Computed values

Within r²SCAN+rVV10, Zr2TiS3Cl3 in P2_1/m, #11 is found to have a unit cell volume (18 atoms) of 405.0 Å³.
Within r2SCAN, Ni2Be in I4/mmm is found to have a unit cell volume of 55.50 Å³ and a number of atoms in the cell of 6.
Within HSE06, CoCr2SnO6 in R3 is found to have a unit cell volume (hexagonal axes, 30 atoms) of 312.1 Å³.
RuMo3 in P2_1/m, #11 was studied in r2SCAN, where its unit cell volume (8 atoms) equals 122.8 Å³.
Within LAK, HTaO3 in R-3c is found to have a unit cell volume (hexagonal axes) of 273.4 Å³ and a number of formula units Z of 6.
chalcopyrite AgInSe2 in I-42d was studied in PBEsol+D3(BJ), where its unit cell volume equals 421.9 Å³ and its number of formula units Z equals 4.
rock-salt CaSe was studied in PET-OMAD-S (machine-learned potential), where its unit cell volume (8 atoms) equals 202.0 Å³.
Cd4S3Te in Amm2, #38 was studied in PET-OMat-S (machine-learned potential), where its unit cell volume equals 456.9 Å³ and its number of formula units Z equals 2.
Hf5Ag in P4/mmm, #123 was studied in LDA, where its unit cell volume equals 119.9 Å³, its number of formula units Z equals 1 and its volume per atom equals 19.98 Å³.
HfTi3O8 in R-3m, #166 was studied in PBEsol, where its unit cell volume (hexagonal axes) equals 342.2 Å³, its number of formula units Z equals 3 and its volume per atom equals 9.505 Å³.
PtAsN in P2_13, #198 was studied in PBEsol, where its unit cell volume (12 atoms) equals 158.8 Å³.
Within LDA, CdSn2O2Br2 in C2/m, #12 is found to have a unit cell volume (Z = 2) of 298.7 Å³.
Within PBE, ZnSe in P6_3/mmc, #194 is found to have a unit cell volume of 78.19 Å³ and a number of formula units Z of 2.
Within HSE06, Zr3NbFe4P4 in Pm, #6 is found to have a unit cell volume (12 atoms) of 159.3 Å³.
SeBr3 in Cm was studied in PET-OMAD-S+D3(BJ) (machine-learned potential), where its unit cell volume equals 443.9 Å³ and its number of atoms in the cell equals 16.
Within r2SCAN, clinopyroxene NaScGe2O6 is found to have a unit cell volume of 496.8 Å³ and a number of atoms in the cell of 40.
Within MACE-MPA-0 (machine-learned potential), HfZrC2 in P-6m2 is found to have a unit cell volume of 58.66 Å³, a number of formula units Z of 1 and a volume per atom of 14.66 Å³.
WAlO4 in P2_1/c, #14 was studied in PET-OMAD-S (machine-learned potential), where its unit cell volume (Z = 2) equals 121.8 Å³ and its volume per atom equals 10.15 Å³.
Hf4AuC2P in P-6m2, #187 was studied in r²SCAN+SOC, where its unit cell volume (Z = 1) equals 125.8 Å³.
TiO2(B) in C2/m was studied in Buckingham (force field), where its unit cell volume (Z = 8) equals 286.5 Å³.
Ni2CuSn4 in R-3m, #166 was studied in r²SCAN+rVV10, where its unit cell volume (hexagonal axes) equals 386.2 Å³ and its number of formula units Z equals 3.
Within r²SCAN+U+rVV10, Fe2O3 in Pnma, #62 is found to have a unit cell volume of 219.4 Å³, a number of atoms in the cell of 20 and a volume per atom of 10.97 Å³.
Within PBE, VTaSi2 in Cmmm, #65 is found to have a unit cell volume (8 atoms) of 116.3 Å³.
Mg5ZnS2Te4 in P3m1 was studied in r2SCAN, where its unit cell volume (Z = 1) equals 348.1 Å³.
CoSc2VN4 in Pmn21 was studied in r2SCAN, where its unit cell volume equals 160.6 Å³ and its number of formula units Z equals 2.
Within PBEsol, HgMg3SeTe3 in P3m1, #156 is found to have a unit cell volume of 254.1 Å³ and a number of formula units Z of 1.
Within HSE06, inverse spinel CuFe2O4 in Imma, #74 is found to have a unit cell volume of 295.4 Å³ and a number of atoms in the cell of 28.
V5CoSi2 in P-4m2 was studied in PBEsol, where its unit cell volume (Z = 1) equals 96.80 Å³.
Within r2SCAN, MnRhAs in P-62m, #189 is found to have a unit cell volume (9 atoms) of 135.1 Å³ and a volume per atom of 15.01 Å³.
Within r2SCAN, rock-salt PbSe in Fm-3m is found to have a unit cell volume (8 atoms) of 235.9 Å³.
Within r2SCAN, CaSn2Te3 in P-3m1, #164 is found to have a unit cell volume of 197.0 Å³, a number of atoms in the cell of 6 and a volume per atom of 32.84 Å³.
Ga4Al4NAs7 in R3m was studied in PET-OMat-S (machine-learned potential), where its unit cell volume (hexagonal axes, 48 atoms) equals 1062 Å³.